compound  space group  functional  reflectance at 450 nm [%]  reflectance at 550 nm [%]  reflectance at 633 nm [%]  reflectance at 650 nm [%]
cubic scandium magnesium sulfide Sc3MgS  Pm-3m  r²SCAN  44  53  50  50
orthorhombic gold tin antimonide AuSn2Sb2  Pbam  r2SCAN+rVV10  74  74  73  73
hexagonal Laves phase ReBe2  -  r²SCAN  51  62  60  60
cubic barium copper fluoride BaCu4F12  Im-3m  r²SCAN  24  31  22  22
La4AsTe3  Cmmm  r2SCAN+rVV10  23  21  14  13
orthorhombic intermetallic La3Ga3Al8  Immm  r²SCAN  64  63  64  64
NaCl-type holmium monotelluride  -  r2SCAN+rVV10  10  32  50  53
hexagonal C2 In1 Nb4 O1  P-6m2  r²SCAN  46  48  53  53
La3Zn9Ga2  Immm  r²SCAN  64  63  63  63
orthorhombic lead chloride PbCl3  Pmmn  r2SCAN+rVV10  32  37  39  39
NiPdAuIn  Pmmm  r²SCAN  58  62  62  62
tetragonal yttrium ruthenium germanide Y3Ru2Ge  P4/mmm  r²SCAN  43  51  57  57
cubic intermetallic YbAc2Mg  Fm-3m  r²SCAN  66  58  52  52
tetragonal ordered Mg0.25Zn0.75Au  P4/mmm  r²SCAN  79  70  72  73
ErPtIn  P-62m  r²SCAN  50  49  47  46
Sc2ZrRu  Immm  r²SCAN  49  51  54  53
Zr3Pt  Pm-3n  r²SCAN  60  69  66  66
tetragonal Ca3 N3 Ni4 Si4  I4/mmm  r²SCAN  32  33  33  33
tetragonal intermetallic Cu3Ag4  I4/mmm  r²SCAN  58  75  90  91
trigonal Al1 O6 Sb2  P321  r²SCAN  11  12  7  7
orthorhombic intermetallic Zr3IrGa3  Cmcm  r²SCAN  43  51  54  55
triclinic intermetallic Zn4Al3  P-1  r²SCAN  85  74  72  77
tetragonal intermetallic Sc5NiPt4  P4/mmm  r²SCAN  24  49  60  62
rhombohedral intermetallic Sc4Ag2ZnGa  R-3m  r²SCAN  44  43  45  45